Simulation summary

| Crystal | Space group | Method | Result |
|---|---|---|---|
| TlPuWO6 | Imma, No. 74 | r2SCAN+U | conventional cell volume 611.3 Å³; number of formula units Z 4; volume per atom 16.98 Å³ |
| Zr3Al3C5 | P-6m2 | r2SCAN | conventional cell volume (Z = 1) 134.2 Å³ |
| ScB2C2 | I4/mcm, No. 140 | PET-MAD-S 1.6 (machine-learned potential) | conventional cell volume 182.4 Å³; number of formula units Z 4 |
| Cs2AgBiBr6 | Fm-3m | PBE0 | conventional cell volume (Z = 4) 1485 Å³ |